Simulation summary

Formula	Space group	Functional	Result
orthorhombic At1 Br5 Cs2 Nb1	Fmm2	r2SCAN+rVV10	mean energy of the filled bromine 4p states measured from the valence band edge -3.10 eV
monoclinic Mg2 Pa1 Rb3 Se6	C2/m	r2SCAN+rVV10	mean energy of the filled selenium 4p states measured from the valence band edge -1.34 eV